Computed values

Compound  Symmetry  Functional  Result
potassium trimolybdate  C2/c, #15  r2SCANh  conventional cell volume 973.2 Å³; number of formula units Z 4
Zr2WReS8  Pmm2  vdW-DF3-opt2  conventional cell volume (Z = 1) 234.8 Å³